[r2SCAN meta-GGA] monoclinic Ge1 O5 Pb3 (P21) (remark: signs depend on the cell's orientation): piezoelectric modulus e34 = -0.22 C m⁻², piezoelectric modulus e36 = 0.13 C m⁻²